DFT results

[PBEsol] D022 Al3Ta (I4/mmm, #139): density of states within about 0.2 eV of the Fermi level = 0.158 states/eV per atom, mean Fermi velocity = 3.496 10⁵ m/s, shear modulus (Hill average) = 109.5 GPa, Young's modulus (Hill average) = 260.4 GPa, elastic constant C11 = 260.1 GPa, elastic constant C12 = 102.6 GPa